DFT results

B2NP (space group P3m1), -1.5% biaxial strain in the (11-20) plane; PBEsol on HSE06 bands + spin-orbit coupling (remark: doubtful); direction-averaged μ_e at 300 K 474.7 cm² V⁻¹ s⁻¹; mean μ_e in the strained plane at 300 K 553.2 cm² V⁻¹ s⁻¹; electron mobility μ_⊥ (perpendicular to the strained plane, T = 300 K) 317.8 cm² V⁻¹ s⁻¹; p-type carrier mobility at 300 K (orientational average) 633.6 cm² V⁻¹ s⁻¹; hole mobility μ_h normal to the plane of strain at 300 K 479.7 cm² V⁻¹ s⁻¹
Ru5RhPt2 (space group P3m1); r2SCAN; electronic density of states near the Fermi level (within about 0.2 eV) 0.991 states/eV per atom
α-KNO3 (space group Pnma); r2SCANh; static dielectric constant ε_0 4.2 [expt.: static permittivity = 4.99 (291 K, at 63 MHz, powder value converted to compact solid, high-frequency powder measurement)]
PdNi2InSb (space group P3m1), at 7.5 GPa; AM05; volume per atom 15.3 Å³ per atom
Ra2SrSe3 (space group P-3m1), radium vacancy; r2SCAN+rVV10 with HSE06 band edges; PL band width W(300 K) for electron capture by the -1 state 0.36 eV
Y4MgAu5 (space group P4/mmm); r2SCAN; lightness in the CIE L*a*b* color space 78; CIELAB a* 5; CIELAB b* 18; C* 19
Bi2Cu(SeO3)4 (space group P21/c); r2SCAN; bulk-to-shear modulus ratio 2.03; longitudinal wave velocity 3.49 km/s; shear wave velocity 1.91 km/s; mean sound speed 2.13 km/s; Debye temp. 253 K; minimal lattice thermal conductivity (k_min) 0.65 W m⁻¹ K⁻¹
TmCrTeO6 (space group P-31c); r2SCAN+U and HSE06; ν of the strongest IR band 477 cm^-1; highest infrared intensity among the vibrational modes 2241 km/mol; summed IR intensity ΣI_IR 6534 km/mol; highest polar LO phonon frequency 750 cm^-1
In3BN2P2 (space group P-4m2), +1.5% biaxial strain parallel to (001); r2SCAN+SOC; volume per atom 17.0 Å³ per atom
Ca5ZnO6 (space group C2/m), zinc self-interstitial; HSE06 (remark: further charges may be stable); double donor level (+/2+) above E_v 3.55 eV; double donor level (+/2+) below E_c 1.60 eV; donor level (0/+) above E_v 3.85 eV; donor level (0/+) below E_c 1.29 eV
BaCd2P2 (space group P-3m1); PBEsol on HSE06 bands + spin-orbit coupling; direction-averaged μ_e at 300 K 450.8 cm² V⁻¹ s⁻¹; μ_e,ab (300 K) 562.1 cm² V⁻¹ s⁻¹; electron mobility (∥ c, 300 K) 228.1 cm² V⁻¹ s⁻¹; p-type carrier mobility at 300 K (orientational average) 126.5 cm² V⁻¹ s⁻¹; basal-plane μ_p at 300 K 150.4 cm² V⁻¹ s⁻¹; hole drift mobility μ_p (∥ c, T = 300 K) 78.67 cm² V⁻¹ s⁻¹
Ag2TeO3 (space group P21/c); AMSET (on r2SCAN's bands); μ_n (photodiode) 10.4 cm² V⁻¹ s⁻¹; μ_h (photodiode) 1.7 cm² V⁻¹ s⁻¹